Calculated properties

Ba2AuGa4Al3 intermetallic (P-4m2) by r²SCAN => calculated band gap with spin-orbit coupling 0.00 eV
strontium cobalt oxide (Sr2CoO4) (P21/c) by HSE06 => sizes of the largest moments within atomic spheres (Co) 3.04 μB, sizes of the largest moments within atomic spheres (O) 0.42 μB
Heusler Pd2TiSn, (111) surface by r²SCAN => work function 4.77 eV
half-Heusler URhSb by r²SCAN => volume 23.6 Å³ per atom